Calculated properties

V2FeRh in P4/mmm, tetragonal by r²SCAN + SOC → magnetocrystalline anisotropy K -0.91 MJ/m³, MAE -0.099 meV per magnetic atom, spin contribution to the magnetization 0.18 T